Simulation summary

intermetallic MnFe3Al4 [I4/mmm, no. 139]
functional: r²SCAN
magnetization M: 0.71 Bohr magnetons per atom

NaIn2NpBr6 (sodium indium neptunium bromide) [R3, no. 146]
functional: r2SCAN+U
magnetization M: 0.40 Bohr magnetons per atom

W7Ge [Im-3m]
functional: r²SCAN
remark: the magnetic order is undecided
magnetization M: 0.08 Bohr magnetons per atom

β-HgS [F-43m]
functional: r²SCAN
magnetization M: 0.00 Bohr magnetons per atom

Na3Bi2NpS6 (sodium bismuth neptunium sulfide) [C2/m, no. 12]
functional: r²SCAN
magnetization M: 0.00 Bohr magnetons per atom

TaCoSe5 (tantalum cobalt selenide) [Cmcm, no. 63], on the lattice of TaCoTe5
functional: optB88-vdW
magnetization M: 0.20 Bohr magnetons per atom

LiEuF4 (lithium europium fluoride) [I41/a, no. 88]
functional: r²SCAN
magnetization M: 0.00 Bohr magnetons per atom

cubic V2FeO4
functional: revPBE
magnetization M: 0.00 Bohr magnetons per atom
expt.: saturation moment per atom = 0.151 μB (spinel, 4 K)

Sc3CoAs2 (scandium cobalt arsenide) [Pnma, no. 62]
functional: r²SCAN
magnetization M: 0.00 Bohr magnetons per atom

intermetallic TiIrCo4 [F-43m, no. 216]
functional: MS-B86bl
remark: doubtful
magnetization M: 1.03 Bohr magnetons per atom

Ti3Mn3GeSi2 [P-62m]
functional: r²SCAN
magnetization M: 0.84 Bohr magnetons per atom

LaPtGe (lanthanum platinum germanide) [I41md, no. 109]
functional: GGA-PBEsol
magnetization M: 0.00 Bohr magnetons per atom

MgW6O12 [R3]
functional: r²SCAN
magnetization M: 0.00 Bohr magnetons per atom

intermetallic MnFe2Pb3 [Cmmm, no. 65]
functional: HSE06
magnetization M: 1.59 Bohr magnetons per atom

RbSrTiBr6 (rubidium strontium titanium bromide) [Cc, no. 9]
functional: r2SCAN+U+rVV10
magnetization M: 0.11 Bohr magnetons per atom

Y2Pt3Si (yttrium platinum silicide) [P21/c, no. 14]
functional: r²SCAN
magnetization M: 0.00 Bohr magnetons per atom

SrGa4Se7 (strontium gallium selenide) [Pmn21, no. 31]
functional: r2SCAN+rVV10
magnetization M: 0.00 Bohr magnetons per atom

Nb3As2Te2 [R3m, no. 160]
functional: optB86b-vdW
magnetization M: 0.00 Bohr magnetons per atom

intermetallic Zr8Co2Pt [C2/m, no. 12]
functional: r²SCAN
magnetization M: 0.00 Bohr magnetons per atom

Li2FeF4 (lithium iron fluoride) [P21/c, no. 14]
functional: r2SCAN+U
magnetization M: 0.00 Bohr magnetons per atom

WRu [Pm-3m]
functional: GGA-PBEsol
remark: doubtful
magnetization M: 0.35 Bohr magnetons per atom

Sr3Ga2O6 [R-3c]
functional: HSE06
magnetization M: 0.00 Bohr magnetons per atom

Mg2Ir3Te6 [P-31m]
functional: GGA-PBEsol
magnetization M: 0.00 Bohr magnetons per atom

KCaCu2Cl6 (potassium calcium copper chloride) [P-1, no. 2]
functional: r2SCAN+U+rVV10
magnetization M: 0.10 Bohr magnetons per atom

cubic pyrochlore Re2Cd2O7
functional: HSEsol
magnetization M: 0.36 Bohr magnetons per atom

Zr3O3N2 [Cc, no. 9]
functional: r²SCAN
magnetization M: 0.00 Bohr magnetons per atom

intermetallic YPt5Al [P4/mmm, no. 123]
functional: r²SCAN
magnetization M: 0.00 Bohr magnetons per atom

Ta4FeIr3 [I4/mmm], on the lattice of Hf4FeIr3
functional: r2SCAN-L
magnetization M: 0.26 Bohr magnetons per atom

BaLaCuCoO5 [P4mm]
functional: r2SCAN+U
magnetization M: 0.00 Bohr magnetons per atom

intermetallic Fe7Pd9 [I4/mmm, no. 139], +1% biaxial strain in the (110) plane
functional: TM
remark: not the ground state
magnetization M: 0.20 Bohr magnetons per atom

YSc3O6 [Ia-3]
functional: r²SCAN
magnetization M: 0.00 Bohr magnetons per atom

Fe2Ni9Pb [P4/mmm]
functional: r²SCAN
magnetization M: 0.96 Bohr magnetons per atom